Simulation summary

r2SCAN+rVV10 run on V3PdSb3 (C2, no. 5) finished: conventional cell volume (Z = 12) = 1564 Å³
r2SCAN+D3(BJ) run on HfSn2S3Se3 (R3, no. 146) finished: unit cell volume (hexagonal axes) = 668.9 Å³, number of formula units Z = 3
PET-OMAD-S+D3(BJ) (machine-learned potential) run on InTe (C2/m, no. 12) finished: volume of the conventional unit cell (Z = 4) = 222.5 Å³, volume per atom = 27.82 Å³
DFT (PBE) run on GaScBN3 (P3m1, no. 156) finished: conventional cell volume = 129.8 Å³, number of atoms in the cell = 12, volume per atom = 10.82 Å³
PET-OMat-S (machine-learned potential) run on D022 NbAl3 (I4/mmm, no. 139) finished: unit cell volume = 128.3 Å³, number of formula units Z = 2
EAM (force field) run on TiCoAl2 (R3m, no. 160) (remark: doubtful: it relaxed to a cell whose proportions differ from the given one's by over 8%) finished: unit cell volume (hexagonal axes, 12 atoms) = 186.3 Å³, volume per atom = 15.53 Å³
vdW-DF2 run on LaCu2 (P6/mmm, no. 191) finished: unit cell volume = 68.85 Å³, number of atoms in the cell = 3
DFT (r2SCAN) run on NaAg3Cl3Br (P4/mmm, no. 123) finished: cell volume (8 atoms) = 178.1 Å³
DFT (PBEsol) run on LaTaN2Te (P4mm, no. 99) finished: volume of the conventional unit cell (5 atoms) = 101.5 Å³, volume per atom = 20.30 Å³
PET-MAD-S 1.6+D3(BJ) (machine-learned potential) run on Sn5SiAs6 (Cm) finished: cell volume = 652.8 Å³, number of formula units Z = 2
r2SCAN+U run on Ba6Mn5O16 (Cmce) finished: unit cell volume (Z = 4) = 1511 Å³
DFT (r2SCAN) run on ScMoO3 (R-3, no. 148) finished: cell volume V (hexagonal axes, 30 atoms) = 350.4 Å³
DFT (r2SCAN) run on NaLi2VO4 (Pmn21, no. 31) finished: unit cell volume (16 atoms) = 185.0 Å³, volume per atom = 11.56 Å³
vdW-DF3-opt1 run on CaMgS2O8 (P-3m1, no. 164) finished: unit cell volume = 146.6 Å³, number of formula units Z = 1
vdW-DF run on HgMg2S3 (P3m1, no. 156) finished: unit cell volume (6 atoms) = 151.4 Å³
DFT (r2SCAN) run on Cs2S2 (Immm) finished: volume of the conventional unit cell (8 atoms) = 344.5 Å³, volume per atom = 43.06 Å³